Task: estimate the HSE result for VBaO3 [P4/mbm, tetragonal].
Answer: cell volume V (Z = 2) 123.0 Å³ and volume per atom 12.30 Å³

Task: estimate the r2SCAN+D4 result for AsClF4 [Cmcm, orthorhombic].
Answer: cell volume V 421.4 Å³ and number of formula units Z 4

Task: estimate the PET-OMat-S (machine-learned potential) result for Sc2Mn2CoAl [C2/m].
Answer: cell volume V (12 atoms) 177.3 Å³

Q: What does HSEsol give for digallium pentatelluride (Ga2Te5) [I4/m, tetragonal]?
A: The cell volume V (14 atoms) is 427.8 Å³ and the volume per atom is 30.56 Å³.

Q: What does r²SCAN give for Zr2Sc2LuCsN6 [P-3m1, trigonal]?
A: The cell volume V (Z = 1) is 165.6 Å³ and the volume per atom is 13.80 Å³.

Task: estimate the Stillinger-Weber (force field) result for CdZn2STe2 [Cm].
Answer: cell volume V (Z = 2) 323.3 Å³

Task: estimate the r²SCAN result for LiYMgMoO6 [P21].
Answer: cell volume V 222.0 Å³ and number of formula units Z 2

Task: estimate the SOGGA11 result for ZnPdSc2 [P4/mmm, tetragonal].
Answer: cell volume V 77.03 Å³, number of formula units Z 1 and volume per atom 19.26 Å³

Q: What does r²SCAN give for FeMo16W15 [F-43m, cubic]?
A: The cell volume V is 2006 Å³ and the number of atoms in the cell is 128.

Task: estimate the r2SCAN+rVV10 result for CdTeO3 [Aem2].
Answer: cell volume V 282.0 Å³, number of atoms in the cell 20 and volume per atom 14.10 Å³

Task: estimate the r2SCAN+U result for CrTmTeO6 [P-31c, trigonal].
Answer: cell volume V 214.7 Å³ and number of formula units Z 2

Q: What does r²SCAN give for ZnRhSc4 [F-43m, cubic]?
A: The cell volume V is 1935 Å³, the number of atoms in the cell is 96 and the volume per atom is 20.16 Å³.

Q: What does PET-OMat-S (machine-learned potential) give for Cu3Ni2Zr [P6/mmm, hexagonal]?
A: The cell volume V is 80.50 Å³ and the number of atoms in the cell is 6.

Q: What does HSEsol give for Mg7Ga16SnTe16Se16 [C2]?
A: The cell volume V (112 atoms) is 3181 Å³ and the volume per atom is 28.40 Å³.

Task: estimate the GGA-PBE result for LaGeTaO6 [P312, trigonal].
Answer: cell volume V (9 atoms) 122.1 Å³ and volume per atom 13.57 Å³

Q: What does GGA-PBEsol give for Zn2OS [I-42d, tetragonal]?
A: The cell volume V is 240.8 Å³ and the number of atoms in the cell is 16.